We ran r2SCAN on MnCo5Ga4 (R-3m) (remark: the magnetic order is undecided) and found that its magnetization M is 0.00 μB per atom. When the (101) surface of Ti2Pt2AlSb (I-42d) (ending in half a plane of Pt over TiSb, from the bulk band edges) is calculated with r2SCAN, the surface electron affinity is 3.64 eV. We ran r2SCAN on CoNiZnSn (F-43m) and found that its saturation magnetization is 0.31 T and its spin polarization at the Fermi level is 11 %. When NaCaLaF6 (P3) (-3% biaxial strain in the (0001) plane) is calculated with PBEsol, the lowest zone-center optical phonon frequency (negative if imaginary) is 100.5 1/cm, the mean electronic dielectric constant ε∞ is 2.537, the static refractive index n(0) averaged over directions is 1.593 and the signed birefringence (nε − nω) is 0.027.